Computed values

r2SCAN+rVV10 run on orthorhombic Mn7Cs2As4Te2 (space group Fmm2) (remark: the magnetic order is undecided) finished: net magnetic moment per formula unit = 5.00 μB